Computed values

Formula, Symmetry, Case, Theory, Remark, Result
ScVSbO6, C2/c, -, r²SCAN+U, -, quadrupole coupling size (V) 9.26 MHz; highest NQR line (V) 1.98 MHz; field gradient Vzz (Sb) -7.32 ×10²¹ V/m²; field gradient's asymmetry (Sb) 0.71; quadrupole coupling size (Sb) 96.2 MHz; highest NQR line (Sb) 26.7 MHz
I4/mcm Nb5Si3(110) on Ima2 Ca2Al2O5(010), -, -, r²SCAN+rVV10, -, shortest distance across 1.99 Å; interface dipole 0.77 eV
Mn3Ir5, Cmmm, -, DFT (PBEsol), -, "electron phonon coupling lambda (carriers by spin, minority) 0.27; transport electron phonon coupling (carriers by spin, minority) 0.28"
hcp Xe, P63/mmc, -, r²SCAN+rVV10, -, distance to the next valence band 0.00 eV
stannite-type Cu2ZnGeTe4, -, -, r²SCAN+rVV10, -, bulk over shear modulus 2.16; longitudinal sound speed 3.92 km/s; transverse sound speed 2.09 km/s; mean sound speed 2.34 km/s; Debye temperature 233 K; minimum lattice thermal conductivity 0.50 W/(m K)
intermetallic MgRh4NiIn2, "P4/mmm, #123", "neutral V_Ni, 32-atom cell", PBEsol+DMFT, -, largest lasting moment of a d shell in the paramagnet 0.714 μB; largest instantaneous moment of a d shell 1.146 μB
ScZrPdCu, F-43m, -, r2SCAN meta-GGA, -, reflectance (450 nm) 31 %; reflectance (550 nm) 40 %; reflectance (633 nm) 53 %; reflectance (650 nm) 56 %
RbKH2Br4, "I422, #97", -, r²SCAN+rVV10 shifted to the HSE06 gap, -, refractive index at long wavelengths 1.73; electronic permittivity 2.99; refractive index at 589 nm 1.76; birefringence at long wavelengths 0.168; birefringence at 589 nm 0.184; Abbe number 33
intermetallic CaLa2Pd4Al3, "P-4m2, #115", -, r2SCAN meta-GGA, -, unscreened plasma energy of free electrons 3.58 eV; least unscreened plasma energy over polarisations 2.50 eV; lowest plasmon 11.75 eV; plasmonic quality −ε1/ε2 at 633 nm 0.39; sunlight absorbed by an opaque piece 38 %; daylight through a 10 nm film 39 %
NaZn(CO3)(OH), "Pc, #7", electrons as charge carriers, HSE06 + SOC, -, Seebeck coefficient at 300 K (doping 1e+18 per cm³) -411 μV/K; Seebeck coefficient at 300 K (doping 1e+19 per cm³) -220 μV/K; Seebeck coefficient at 300 K (doping 1e+20 per cm³) -72 μV/K
lithium copper oxide (LiCu2O2), "Pnma, #62", -, r2SCAN meta-GGA, -, energy above hull 0.0 meV/atom; cohesive energy 4.11 eV/atom; density 5.51 g/cm³
SrCa3La2Sb2O12, P1, -, "derived from HSE06, and from the study of self-trapping (r²SCAN, with the carrier's self-interaction removed), with any spin-orbit correction", -, "theoretical band gap, with any spin-orbit shift, less the depth of the self-trapped electron's level 3.50 eV"
intermetallic Sc3CoCu, "Fmmm, #69", -, r2SCAN meta-GGA, -, volume 18 Å³/atom
tantalum vanadium germanide (TaVGe), "Imma, #74", -, rVV10, -, density of states within about 0.2 eV of the Fermi level 0.738 states/eV per atom
P-3m1 Pr2O2Se(0001) on I-42d CuBS2(110), -, -, r²SCAN+rVV10 with HSE06 band edges, 4f levels left out, valence offset (film less substrate) -0.15 eV; conduction offset (film less substrate) 0.12 eV
La4N2Te2Se, C2/m, -, HSE06 hybrid DFT, -, electronic permittivity 7.29; refractive index 2.70; birefringence 0.105; reflectance below the gap 0.211; electronic polarisability 39.7 Å³ per formula unit
radium chromium uranium oxide (Ra2CrUO6), "Fm-3m, #225", -, r²SCAN+U, -, mean electron effective mass 2.30 m_e
rock-salt GdSb (100) grown on orthorhombic ScGe (111), -, -, r²SCAN+rVV10, -, work of separation 1.34 J/m²; shortest distance across 2.85 Å; contact potential -0.07 eV
hexagonal boron nitride, -, (B_N + Be_B) complex, r2SCAN meta-GGA, B_N–Be_B(+3) may not be converged; B_N–Be_B(+1) may not be converged, transition level above valence band (+3/+1) 0.67 eV
intermetallic V3NbRu2, "P4/mmm, #123", -, SG4, -, volume 14 Å³/atom
intermetallic La5Ag3, "P63/mcm, #193", -, r2SCAN meta-GGA, -, mean Bader charge (La) 0.93 e; mean Bader charge (Ag) -1.55 e
magnesium iridium germanide (Mg3Ir4Ge4), "Immm, #71", -, r2SCAN meta-GGA, -, states at the Fermi level 0.26 per eV per atom
Hf4ZrC4N, "R3m, #160", "Ti_Zr, 1 in 4", r2SCAN meta-GGA, -, substitution energy 0.5 eV
ethylene glycol (C2H6O2), -, -, r²SCAN+rVV10, -, nearest neighbours (H–O) 0.99 Å; nearest neighbours (C–H) 1.09 Å